Computed values

When potassium manganate (Pnma) (j: 0.2, double counting: following, bands: pbesol, kelvin: 600) is calculated with PBEsol+DMFT at 600 K with J = 0.2 eV, the magnetic ions' share of the states at the poorer edge of the gap by DMFT, taken as 0 if there is no gap or a wide band sets it is 0.00 %.
When La8Fe4Ti4GeAsP2N12 (Pmm2) (double counting: fixed, bands: pbesol, kelvin: 300) is calculated with PBEsol+DMFT at 300 K with a fixed double counting, the magnetic ions' share of the states at the poorer edge of the gap by DMFT, taken as 0 if there is no gap or a wide band sets it is 0.00 %.
We ran PBEsol+DMFT at 600 K with a fixed double counting on CrB2 (R-3m) (double counting: fixed, bands: pbesol, kelvin: 600) and found that its magnetic ions' share of the states at the poorer edge of the gap by DMFT, taken as 0 if there is no gap or a wide band sets it is 0.00 %.
When Ti4CrC4 (I4/m) (j: 0.3, double counting: fixed, bands: pbesol, kelvin: 600) is calculated with PBEsol+DMFT at 600 K with J = 0.3 eV and a fixed double counting, the magnetic ions' share of the states at the poorer edge of the gap by DMFT, taken as 0 if there is no gap or a wide band sets it is 0.00 %.
We ran PBEsol+DMFT at 1200 K on Sr2NiNbO6 (I4/m) (double counting: following, bands: pbesol, kelvin: 1200) and found that its magnetic ions' share of the states at the poorer edge of the gap by DMFT, taken as 0 if there is no gap or a wide band sets it is 0.00 %.
We ran PBEsol+DMFT at 600 K with a fixed double counting on MnNb7S4 (P4mm) (double counting: fixed, bands: pbesol, kelvin: 600) and found that its magnetic ions' share of the states at the poorer edge of the gap by DMFT, taken as 0 if there is no gap or a wide band sets it is 0.00 %.
We ran r²SCAN+DMFT at 600 K with a fixed double counting on TaMnCo4 (F-43m) and found that its magnetic ions' share of the states at the poorer edge of the gap by DMFT, taken as 0 if there is no gap or a wide band sets it is 0.00 %.
We ran PBEsol+DMFT at 600 K with a fixed double counting on MnPtAl (P6_3/mmc) and found that its magnetic ions' share of the states at the poorer edge of the gap by DMFT, taken as 0 if there is no gap or a wide band sets it is 0.00 %.
We ran PBEsol+DMFT at 600 K on K2V3O8 (P4bm) and found that its magnetic ions' share of the states at the poorer edge of the gap by DMFT, taken as 0 if there is no gap or a wide band sets it is 16 %.
When B2 FeCo (double counting: fixed, bands: pbesol, kelvin: 600) is calculated with PBEsol+DMFT at 600 K with a fixed double counting, the magnetic ions' share of the states at the poorer edge of the gap by DMFT, taken as 0 if there is no gap or a wide band sets it is 0.00 %.
When ZrNiAsH (P-6m2) is calculated with PBEsol+DMFT at 600 K with a fixed double counting, the magnetic ions' share of the states at the poorer edge of the gap by DMFT, taken as 0 if there is no gap or a wide band sets it is 0.00 %.
We ran r²SCAN+DMFT at 600 K with a fixed double counting on YCo3Al2 (P6/mmm) (double counting: fixed, bands: r2scan, kelvin: 600) and found that its magnetic ions' share of the states at the poorer edge of the gap by DMFT, taken as 0 if there is no gap or a wide band sets it is 0.00 %.
We ran PBEsol+DMFT at 600 K with a fixed double counting on FeCo3Al2 (P4/mmm) and found that its magnetic ions' share of the states at the poorer edge of the gap by DMFT, taken as 0 if there is no gap or a wide band sets it is 0.00 % and its mean lasting moment of the Fe atoms by DMFT is 2.55 μB.
We ran PBEsol+DMFT at 600 K with a fixed double counting on Zr2Nb6Mn9Be2 (P-6m2) (double counting: fixed, bands: pbesol, kelvin: 600) and found that its magnetic ions' share of the states at the poorer edge of the gap by DMFT, taken as 0 if there is no gap or a wide band sets it is 0.00 %.
When Nb2MnH2 (P-3) (double counting: fixed, bands: r2scan, kelvin: 600) is calculated with r²SCAN+DMFT at 600 K with a fixed double counting, the magnetic ions' share of the states at the poorer edge of the gap by DMFT, taken as 0 if there is no gap or a wide band sets it is 0.00 %.
We ran r²SCAN+DMFT at 600 K on SrNb4O6 (P4/mmm) and found that its magnetic ions' share of the states at the poorer edge of the gap by DMFT, taken as 0 if there is no gap or a wide band sets it is 0.00 %.
We ran PBEsol+DMFT at 600 K with U = 3 eV, J = 0.48 eV and a fixed double counting on MAX-phase chromium aluminum carbide (u: 3.0, j: 0.48, double counting: fixed, bands: pbesol, kelvin: 600) and found that its magnetic ions' share of the states at the poorer edge of the gap by DMFT, taken as 0 if there is no gap or a wide band sets it is 0.00 %.
When Mg3VO4 (R-3m) is calculated with r²SCAN+DMFT at 600 K, the magnetic ions' share of the states at the poorer edge of the gap by DMFT, taken as 0 if there is no gap or a wide band sets it is 91 %.
We ran PBEsol+DMFT at 600 K on ZnTi4N3 (P6_3/mmc) and found that its magnetic ions' share of the states at the poorer edge of the gap by DMFT, taken as 0 if there is no gap or a wide band sets it is 0.00 %.
When Sn7NbS12 (Pm) (double counting: fixed, bands: r2scan, kelvin: 600) is calculated with r²SCAN+DMFT at 600 K with a fixed double counting, the magnetic ions' share of the states at the poorer edge of the gap by DMFT, taken as 0 if there is no gap or a wide band sets it is 0.00 %.
We ran r²SCAN+DMFT at 600 K with a fixed double counting on Co3Cu2H3 (I4/mmm) (double counting: fixed, bands: r2scan, kelvin: 600) and found that its magnetic ions' share of the states at the poorer edge of the gap by DMFT, taken as 0 if there is no gap or a wide band sets it is 0.00 %.
When scheelite-type potassium perruthenate is calculated with PBEsol+DMFT at 600 K, the magnetic ions' share of the states at the poorer edge of the gap by DMFT, taken as 0 if there is no gap or a wide band sets it is 0.00 %.
When HfFe6Ga6 (Immm) is calculated with PBEsol+DMFT at 600 K with a fixed double counting, the magnetic ions' share of the states at the poorer edge of the gap by DMFT, taken as 0 if there is no gap or a wide band sets it is 0.00 % and the mean lasting moment of the Fe atoms by DMFT is 1.47 μB.
We ran r²SCAN+DMFT at 600 K on orthorhombic perovskite calcium iridate and found that its magnetic ions' share of the states at the poorer edge of the gap by DMFT, taken as 0 if there is no gap or a wide band sets it is 0.00 %.